Crystal	Space group	Method	Result
Mn4RhAl	Amm2	DFT-r2SCAN	conventional cell volume (Z = 2) 169.1 Å³
RbAuO	I4/mmm	r2SCAN+rVV10	conventional cell volume (24 atoms) 560.2 Å³; volume per atom 23.34 Å³